DFT results

At the DFT-r2SCAN level, Ga3AlBP5 in Imm2 shows a volume of the conventional unit cell (Z = 2) of 369.6 Å³ and a volume per atom of 18.48 Å³.
At the SCAN level, orthorhombic C2SSeTi8 in #21 shows a volume of the conventional unit cell of 379.8 Å³ and a number of formula units Z of 2.
According to DFT-r2SCAN, triclinic Ge5SiSn in #2 has a volume of the conventional unit cell (42 atoms) of 1006 Å³.
According to DFT-r2SCAN, Zr2GaSb3 in P-4m2 has a volume of the conventional unit cell (6 atoms) of 135.5 Å³.
According to EAM (force field), orthorhombic Mo3W in #65 has a volume of the conventional unit cell of 125.8 Å³ and a number of formula units Z of 2.
According to optB88-vdW, 1T-Se2Ti in #164 has a volume of the conventional unit cell of 67.13 Å³, a number of atoms in the cell of 3 and a volume per atom of 22.38 Å³.
According to DFT-r2SCAN, orthorhombic B4FeTb in #55 has a volume of the conventional unit cell (Z = 4) of 231.4 Å³ and a volume per atom of 9.640 Å³.
At the DFT-PBEsol level, hexagonal Al2B4HfMg5 in #187 shows a volume of the conventional unit cell (Z = 1) of 181.7 Å³.
At the MACE-MPA-0 (machine-learned potential) level, cubic HfOZr3 in #221 shows a volume of the conventional unit cell (5 atoms) of 93.85 Å³.
At the r²SCAN+rVV10 level, tetragonal In2Ru3Sb5 in #139 shows a volume of the conventional unit cell of 826.0 Å³ and a number of formula units Z of 4.
According to SevenNet-l3i5 (machine-learned potential), cubic Al3Mg4Rh8Si in #221 has a volume of the conventional unit cell of 224.9 Å³ and a number of atoms in the cell of 16.
At the DFT (LDA) level, cubic Br3HgK in #221 shows a volume of the conventional unit cell (5 atoms) of 160.6 Å³.
According to DFT-PBE, orthorhombic As4HfIr3Rh3 in #38 has a volume of the conventional unit cell (22 atoms) of 348.7 Å³.
According to GFN1-xTB (tight binding), monoclinic N4Si2Sn in #6 has a volume of the conventional unit cell of 164.1 Å³ and a number of atoms in the cell of 14.
At the r²SCAN+U+rVV10 level, double perovskite MnNiO6Sc2 shows a volume of the conventional unit cell (Z = 2) of 195.4 Å³.
At the rev-vdW-DF2 level, tetragonal C2TiZr in #123 shows a volume of the conventional unit cell of 46.87 Å³, a number of formula units Z of 1 and a volume per atom of 11.72 Å³.
At the DFT-r2SCAN level, orthorhombic Al7MgP7Te in #26 shows a volume of the conventional unit cell (32 atoms) of 699.5 Å³.
At the DFT-r2SCAN level, Cd3HgMg4S2Se6 in Cm shows a volume of the conventional unit cell (32 atoms) of 855.6 Å³.
According to DFT-r2SCAN, orthorhombic BaCuLaS2Se in #63 has a volume of the conventional unit cell of 641.2 Å³ and a number of atoms in the cell of 24.
At the PET-OMAD-S+D3(BJ) (machine-learned potential) level, monoclinic La4S3SeTe3 in #5 shows a volume of the conventional unit cell (22 atoms) of 671.4 Å³.
According to DFT-r2SCAN, tetragonal P2Ru2Tb in #139 has a volume of the conventional unit cell (Z = 2) of 155.7 Å³.
According to r²SCAN+rVV10, LaAg5Cd7 in Imm2 has a volume of the conventional unit cell of 531.7 Å³ and a number of formula units Z of 2.
According to DFT-r2SCAN, CdGa2O4 spinel has a volume of the conventional unit cell of 639.0 Å³ and a number of atoms in the cell of 56.
At the r²SCAN+rVV10 level, trigonal As3In4Na in #164 shows a volume of the conventional unit cell of 221.6 Å³ and a number of formula units Z of 1.